First-principles data

| compound | symmetry | method | remark | result |
|---|---|---|---|---|
| omega-phase Ti | - | DFT (PBEsol) | - | unit-cell volume 49.36 Å³; number of atoms in the cell 3; volume per atom 16.45 Å³ |
| La3Ga5O12 | Ia-3d | DFT (r2SCAN) | - | volume of the unit cell (160 atoms) 2030 Å³ |
| LaAu2Sn2 | I4/mmm | DFT (r2SCAN) | - | unit cell volume 246.5 Å³; number of formula units Z 2; volume per atom 24.65 Å³ |
| CuAl | P4mm | DFT (PBEsol) | - | volume of the conventional unit cell 105.7 Å³; number of atoms in the cell 8 |
| face-centered cubic Au | - | DFT (r2SCAN) | - | volume of the unit cell 70.15 Å³; number of atoms in the cell 4 |
| La3Ga | I4/mmm | PET-OMAD-S (machine-learned potential) | - | unit cell volume (Z = 2) 225.3 Å³; volume per atom 28.16 Å³ |
| DyBi2O4Cl | P4/mmm | DFT (PBE) | - | conventional cell volume 138.6 Å³; number of atoms in the cell 8; volume per atom 17.32 Å³ |
| Ba4HfTiZr2O12 | I4/mmm | DFT (r2SCAN) | - | unit cell volume 569.4 Å³; number of formula units Z 2 |
| Ag2BeGeS4 | I-42m | hybrid DFT (HSE06) | - | unit-cell volume (Z = 2) 317.6 Å³ |
| SrAg2Sn2 | I4/mmm | DFT (r2SCAN) | - | unit cell volume 256.7 Å³; number of atoms in the cell 10 |
| HgZn8 | I4/mmm | DFT (r2SCAN) | - | cell volume V 275.9 Å³; number of formula units Z 2; volume per atom 15.33 Å³ |
| Ti3Ni4 | I4/mmm | EAM (force field) | doubtful: it relaxed to a cell whose proportions differ from the given one's by over 8% | cell volume (Z = 2) 192.7 Å³ |